[DFT (r2SCAN)] PuP2O7 in Pa-3, cubic: magnetic moment at the Pu site = 3.54 μB
[DFT (r2SCAN)] Na3Pu2ZrS6 in C2/m, monoclinic: magnetic moment at the Pu site = 4.88 μB, magnetic moment at the Zr site = 0.26 μB
[r2SCAN+rVV10] K2Sc2PaS6 in C2/m, monoclinic: magnetic moment at the Pa site = 0.87 μB
[DFT (r2SCAN)] Nb3Fe7CoAl in P3m1, trigonal: magnetic moment at the Co site = 1.76 μB, magnetic moment at the Al site = -0.08 μB